- monoclinic C9H8N3O5SV [P2_1/m, #11]: r2SCAN+rVV10 unsigned quadrupole coupling constant (QCC) of S 26.3 MHz, highest S NQR frequency 13.5 MHz
- orthorhombic AuBeCsS2 [Cmme, #67]: r2SCAN+rVV10 unsigned quadrupole coupling constant (QCC) of Be 0.112 MHz, highest Be NQR frequency 0.059 MHz, main component Vzz of the EFG tensor at S 8.26 ×10²¹ V/m², ηQ(S) 0.26, unsigned quadrupole coupling constant (QCC) of S 13.9 MHz, highest S NQR frequency 7.00 MHz
- V2Cr2Al [R-3m]: r2SCAN unsigned quadrupole coupling constant (QCC) of Cr 2.13 MHz, highest Cr NQR frequency 1.07 MHz, main component Vzz of the EFG tensor at Al 0.21 ×10²¹ V/m², ηQ(Al) 0.00, unsigned quadrupole coupling constant (QCC) of Al 0.753 MHz, highest Al NQR frequency 0.226 MHz
- Sr2MnRh4Ge3 [P-4m2]: r2SCAN unsigned quadrupole coupling constant (QCC) of Mn 16.3 MHz, highest Mn NQR frequency 4.88 MHz